Computed values

Formula, Space group, Theory, Result
CoVSe4, Cmmm, PET-MAD-S 1.6 (machine-learned potential), cell volume V (12 atoms) 229.4 Å³
HfTiPd4O12, C2/m, SevenNet-0 (machine-learned potential), cell volume V (36 atoms) 407.3 Å³; volume per atom 11.31 Å³